Computed values

KRaAsS₄ (P2₁/m) by r2SCAN+rVV10 -> electrons per atom (filled shells, K 3p) 6.0, band centre from the valence band top (filled shells, K 3p) -12.89 eV, electrons per atom (filled shells, As 4s) 1.4, band centre from the valence band top (filled shells, As 4s) -12.81 eV, electrons per atom (filled shells, As 4p) 2.8, electrons per atom (filled shells, S 3p) 4.8
Ba₈As₅At (I-4) by r2SCAN+rVV10 -> electrons per atom (filled shells, Ba 5p) 6.0, band centre from the valence band top (filled shells, Ba 5p) -13.23 eV, electrons per atom (filled shells, As 4s) 1.8, band centre from the valence band top (filled shells, As 4s) -8.75 eV, electrons per atom (filled shells, As 4p) 5.0, band centre from the valence band top (filled shells, As 4p) -0.80 eV
CrCoP2 (Pmn21) by r2SCAN -> electrons per atom (filled shells, Cr 3d) 5.2, band centre from the Fermi level (filled shells, Cr 3d) -2.78 eV, electrons per atom (filled shells, Co 3d) 7.9, band centre from the Fermi level (filled shells, Co 3d) -2.39 eV, electrons per atom (filled shells, P 3p) 3.6, band centre from the Fermi level (filled shells, P 3p) -4.83 eV
NiRu₂PtAl₄ (R-3m) by r2SCAN -> electrons per atom (filled shells, Al 3p) 2.1, band centre from the Fermi level (filled shells, Al 3p) -4.94 eV
YPtGa₅ (P4/mmm) by r2SCAN -> electrons per atom (filled shells, Ga 4p) 2.0, band centre from the Fermi level (filled shells, Ga 4p) -3.93 eV
Pa2BeB10 (Pbam) by r2SCAN -> electrons per atom (filled shells, Pa 6d) 2.3, band centre from the Fermi level (filled shells, Pa 6d) -5.14 eV, electrons per atom (filled shells, Pa 5f) 1.8, band centre from the Fermi level (filled shells, Pa 5f) -1.55 eV, electrons per atom (filled shells, B 2p) 2.4, band centre from the Fermi level (filled shells, B 2p) -5.63 eV
La₃CuAl₄ (Pmmn) by r2SCAN -> electrons per atom (filled shells, La 5d) 2.2, band centre from the Fermi level (filled shells, La 5d) -1.72 eV, electrons per atom (filled shells, La 4f) 0.1, band centre from the Fermi level (filled shells, La 4f) -1.28 eV, electrons per atom (filled shells, Cu 3d) 9.7, band centre from the Fermi level (filled shells, Cu 3d) -3.40 eV
YCoB₄ (I4/mmm) by r2SCAN -> electrons per atom (filled shells, Y 4d) 1.9, band centre from the Fermi level (filled shells, Y 4d) -3.78 eV, electrons per atom (filled shells, Co 3d) 7.7, band centre from the Fermi level (filled shells, Co 3d) -1.92 eV, electrons per atom (filled shells, B 2p) 2.5, band centre from the Fermi level (filled shells, B 2p) -4.52 eV